First-principles data

compound; symmetry; system; functional; frequency below which heat is carried (50%) [cm-1]; frequency below which heat is carried (90%) [cm-1]
CaTa2O3(PO4)2; #15; temperature: 300 K; DFT (r2SCAN); 54; 260
TlPd3O4; #225; temperature: 300 K; DFT (r2SCAN); 99; 252